r2SCAN+rVV10 predicts that the (11-20) face of Sb<sub>2</sub>TeSe<sub>2</sub> (R3m, #160) has a surface formation energy of 0.48 J/m².
DFT-r2SCAN gives the (101) face of Ba<sub>2</sub>RhO<sub>5</sub> (Pnma, #62) a surface formation energy of 0.53 J/m².
DFT-r2SCAN gives the (001) face of Li<sub>5</sub>TaO<sub>5</sub> (C2/m, #12) (top layer half a layer of Li, then Li and O) a surface formation energy of 0.79 J/m².
DFT-r2SCAN predicts that the (110) face of perovskite LiNiH<sub>3</sub> (top layer half a layer of H, then LiNiH) has a surface formation energy of 1.08 J/m².
r2SCAN+rVV10 gives the (001) face of ZnInSnN<sub>3</sub> (Cc, #9) (remark: may be polar) a surface formation energy of 2.00 J/m².
r2SCAN+U gives the (100) surface of NaAg3Bi2Ni4V6O24 (C2/c) (remark: may be polar) a surface formation energy of 0.92 J/m².
DFT-r2SCAN predicts that the (0001) face of Y<sub>5</sub>Ge<sub>3</sub> (P6<sub>3</sub>/mcm, #193) has a surface formation energy of 1.19 J/m².
DFT-r2SCAN predicts that the (11-20) surface of LiSrP (P63/mmc) has a surface formation energy of 0.78 J/m².